Calculated properties

formula	symmetry	theory	result
SrCaLi	P4/nmm	AM05	unit cell volume 240.5 Å³; number of atoms in the cell 6
paraelectric LiTaO<sub>3</sub>	-	PBEsol	unit cell volume (hexagonal axes) 319.0 Å³; number of atoms in the cell 30